DFT results

[GW (G₀W₀@HSE06)] vysotskite (PdS) (No. 84): quasiparticle weight at valence top = 0.76, quasiparticle weight at conduction bottom = 0.76
[GW (G₀W₀@r2SCAN)] Ir2 S3 (No. 60): quasiparticle weight at valence top = 0.77, quasiparticle weight at conduction bottom = 0.77
[GW (G₀W₀@HSE06)] Pb1 Sn1 Te2 (No. 123): quasiparticle weight at valence top = 0.76, quasiparticle weight at conduction bottom = 0.77
[GW (G₀W₀@r2SCAN)] AgGaTeSe (Cc): quasiparticle weight at valence top = 0.76, quasiparticle weight at conduction bottom = 0.78